HSE06+D3 run on tetragonal cadmium zinc telluride CdZnTe2 (space group No. 122) finished: volume of the conventional unit cell = 485.3 Å³, number of formula units Z = 4